First-principles data

When GdAg8Hg16Ga7S32 (P-42m) is calculated with HSEsol, the conventional cell volume is 1494 Å³, the number of formula units Z is 1 and the volume per atom is 23.35 Å³.

When CsBH4 (F-43m) is calculated with PBEsol, the conventional cell volume (Z = 4) is 375.9 Å³.

When Ag2ZnBr4 (I-4) is calculated with PBEsol, the conventional cell volume is 393.9 Å³, the number of atoms in the cell is 14 and the volume per atom is 28.14 Å³.

When SnGe (P-6m2) is calculated with PBE, the conventional cell volume is 119.4 Å³, the number of formula units Z is 2 and the volume per atom is 29.85 Å³.

We ran r2SCAN+rVV10 on Ga2BiAs (P-4m2) and found that its conventional cell volume (Z = 1) is 107.0 Å³ and its volume per atom is 26.76 Å³.

When NbMo2C2 (R-3m) is calculated with PET-OMAD-S (machine-learned potential), the conventional cell volume (hexagonal axes, Z = 3) is 176.7 Å³ and the volume per atom is 11.78 Å³.

When CeRePO (P4/nmm) is calculated with r2SCAN, the conventional cell volume (Z = 2) is 131.7 Å³ and the volume per atom is 16.46 Å³.

We ran r2SCAN+rVV10 on AgBa2SbO6 (I4/m) and found that its conventional cell volume is 287.8 Å³ and its number of formula units Z is 2.

We ran GFN1-xTB (tight binding) on ZrTi3N4 (P4/mmm) and found that its conventional cell volume (8 atoms) is 76.03 Å³.

We ran r2SCAN on CuScSe2 (P3m1) and found that its conventional cell volume is 83.56 Å³ and its number of formula units Z is 1.

We ran AM05 on K3B6O10Cl (R3m) and found that its conventional cell volume (hexagonal axes) is 797.4 Å³, its number of formula units Z is 3 and its volume per atom is 13.29 Å³.

When WTa2Mo6 (P-31m) is calculated with HSE06, the conventional cell volume (Z = 1) is 143.5 Å³.